Simulation summary

## Zr4NiPd3Sn4 (P-43m)
DFT (PBE) results
cell volume V (12 atoms): 254.1 Å³

## AlGe₂Br₄F₃ (P6̄m2)
rev-vdW-DF2 results
volume of the unit cell: 239.1 Å³
number of atoms in the cell: 10

## Nb₂Pb₂C (P3̄m1)
DFT (r2SCAN) results
cell volume (5 atoms): 103.1 Å³

## Sr3SnH2 (Cmcm)
DFT (r2SCAN) results
cell volume V (24 atoms): 650.4 Å³

## Cs2Sr4BiSbO10 (C2/m)
DFT (r2SCAN) results
unit-cell volume (36 atoms): 617.4 Å³

## NbTi₃Si₂Ge₂ (Pm)
PET-MAD-S 1.6 (machine-learned potential) results
volume of the conventional unit cell (Z = 1): 125.7 Å³

## cubic perovskite RbYbF₃
DFT (r2SCAN) results
unit-cell volume: 93.70 Å³
number of formula units Z: 1
volume per atom: 18.74 Å³

## CsGdO2 (P63/mmc)
DFT (r2SCAN) results
unit cell volume (Z = 2): 153.0 Å³

## Ti₄GeSi₃ (R3)
vdW-DF-C09 results
unit-cell volume (hexagonal axes, 24 atoms): 367.8 Å³

## Au3SF2 (Immm)
rVV10 results
volume of the conventional unit cell (12 atoms): 211.9 Å³
volume per atom: 17.66 Å³

## rocksalt YbS
r2SCAN+rVV10 results
unit-cell volume (8 atoms): 168.6 Å³

## Mg2ZnS3 (Cmc21)
DFT (r2SCAN) results
cell volume (Z = 4): 517.7 Å³

## RbLiTeS₃O₁₂ (P6₃)
DFT (r2SCAN) results
volume of the unit cell: 539.3 Å³
number of formula units Z: 2

## ZrHf₂SiO₈ (Pm)
DFT (r2SCAN) results
unit cell volume (Z = 1): 136.3 Å³
volume per atom: 11.36 Å³

## Bi4OTe3IF3 (P3m1)
DFT (r2SCAN) results
cell volume: 311.0 Å³
number of formula units Z: 1

## Y₄CoAg (C2/c)
MACE-MPA-0 (machine-learned potential) results
volume of the unit cell: 620.7 Å³
number of formula units Z: 4